According to r²SCAN, potassium metaantimonate (KSbO3) (No. 148) has a shear modulus of elasticity of 37 GPa and a Young modulus of 95 GPa.

At the r²SCAN level, the (001) face of TiGeSi (No. 43) (top layer Si, then Ti and, on the other side, top layer Ge, then Ti) shows a mean specific surface energy of 1.60 J/m2 and an azimuthally averaged mean surface stress (tensile > 0) of 0.7 N/m.

According to r2SCAN+rVV10, AcAsS3 (No. 33) has a mean Ac Bader volume of 24.4 Å³, a mean As Bader volume of 16.4 Å³ and a mean S Bader volume of 27.5 Å³.

According to PET-OMat-S (machine-learned potential), Fe3Al5 (P4/mmm) has a B_0 of 149 GPa.

At the r2SCAN with spin–orbit coupling level, SbAsTeSe2 (No. 160) (remark: The undoped crystal's own electrons and holes change the coefficient by 10 μV/K or more up to 10¹⁹ per cm³ at 600 K and up to 10²⁰ at 900 K, and the second set's often at heavier doping and lower temperature too. Those values hang on the gap, and on giving electrons and holes the same relaxation time. r2SCAN usually makes a gap too narrow. HSE06 gives these bands a gap of 0.32 eV) shows an a-axis Seebeck coefficient α_a (undoped, T = 300 K) of -156 μV/K, an a-axis Seebeck coefficient α_a (undoped, T = 600 K) of -65 μV/K, an a-axis Seebeck coefficient α_a (undoped, T = 900 K) of -48 μV/K, a c-axis Seebeck coefficient α_c (undoped, T = 300 K) of 115 μV/K, a c-axis Seebeck coefficient α_c (undoped, T = 600 K) of 199 μV/K and a c-axis Seebeck coefficient α_c (undoped, T = 900 K) of 171 μV/K.

At the r2SCAN with HSE06 band edges level, Sr at the Rb position in Rb2PdF6 (No. 225) (remark: further charges may be stable; Its formation energy is below zero at every Fermi level, so either the crystal takes up this defect in bulk, or a competing phase that would limit it isn't listed) shows a no. of unpaired electrons for defect charge +1 of 0.00 and a no. of unpaired electrons for defect charge 0 of 1.

According to r²SCAN, the (0001) face of BaCaPCl (No. 160) has an E_surf of 0.4 J/m2.

According to HSE, Ni2ZrTe3 (P21/m) has a maximum absolute site-projected moment within Ni spheres of 0.94 μB.

At the r2SCAN+rVV10 level, Na3PaPu2Te6 (No. 12) shows a plasma frequency of 0.28 eV, a root mean square (RMS) electron velocity on the Fermi surface of 0.33 ×10⁵ m/s, a ρλ of 245 ×10⁻¹⁶ Ω m², a minimum unscreened plasma frequency of 0.13 eV, a maximum plasma frequency of 0.34 eV and a ρλ product along the best axis of 158 ×10⁻¹⁶ Ω m².

At the r²SCAN level, BaAl2(P2O7)2 (No. 2) shows an energy above the convex hull of 0.0 meV/atom, a cohesive energy of 5.81 eV atom⁻¹ and a ρ_calc of 3.36 g/cc.

According to GGA-PBEsol, MnNiZnCd5 (Amm2) has a ρ_calc of 8.952 g/cc, a mean distance to the closest neighbouring atom of 2.712 Å, a unit cell dimension a of 4.283 Å, a cell length b of 7.279 Å, a unit-cell parameter c of 8.819 Å and an average distance from Zn to its 12 nearest neighbors of 2.949 Å.

At the r2SCAN+rVV10 level, K2Sc2US6 (C2/m) shows a formation enthalpy of -2.0 eV atom⁻¹.